First-principles data

* Ba3In2P4(110) [C2/c], top layer InP, then Ba: r²SCAN+rVV10 outer atoms move out from slab middle (In) -0.44 Å, outer atoms move out from slab middle (P) 0.16 Å
* Zr2Ta3Ir(0001) [P6_3/mmc], top layer a half-occupied layer of Ir, then Zr: DFT-r2SCAN outer atoms move out from slab middle (Ir) -0.27 Å